Calculated properties

Compound	Symmetry	Theory	Result
CsMgP	P4/nmm	PBE	volume per atom 30.5 Å3/atom
ordered AgTe$_{0.5}$SeS$_{0.5}$	Cc, monoclinic	HSEsol	theoretical bandgap energy 1.78 eV